Calculated properties

r2SCAN+D4 gives BiCl3 [P-1] a unit-cell volume of 458.1 Å³ and a number of atoms in the cell of 16. PBE predicts that CdZnO2 [Pmc21] has a unit cell volume of 116.5 Å³ and a number of atoms in the cell of 8. HSE06 predicts that TlRu(SO4)2 [No. 12] has a unit cell volume of 356.6 Å³ and a number of atoms in the cell of 24. MACE-MPA-0+D3(BJ) (machine-learned potential) predicts that beta-germanium nitride has a volume of the conventional unit cell (Z = 2) of 174.5 Å³. r2SCAN gives V4Pd21 [No. 87] a unit cell volume (Z = 2) of 734.0 Å³. r2SCAN gives KNd2CuS4 [Cmcm] a volume of the conventional unit cell of 790.7 Å³, a number of atoms in the cell of 32 and a volume per atom of 24.71 Å³. r2SCAN gives BaCd [Pm-3m] a cell volume V (2 atoms) of 76.14 Å³. MACE-MPA-0+D3(BJ) (machine-learned potential) gives In2AlPAs2 [Cm] a unit cell volume of 306.3 Å³ and a number of formula units Z of 2. MACE-MPA-0 (machine-learned potential) predicts that CuInSn2O6 [No. 25] has a unit cell volume of 145.9 Å³, a number of atoms in the cell of 10 and a volume per atom of 14.59 Å³. PET-MAD-S 1.6 (machine-learned potential) predicts that TiWV2Ge2 [No. 99] has a volume of the unit cell of 87.62 Å³ and a number of formula units Z of 1. PET-OMat-S (machine-learned potential) predicts that SrZn4Si3 [No. 123] has a unit cell volume of 149.2 Å³ and a number of formula units Z of 1. AM05 gives Ca2P2O7 [C2/m] a unit cell volume (22 atoms) of 287.3 Å³ and a volume per atom of 13.06 Å³.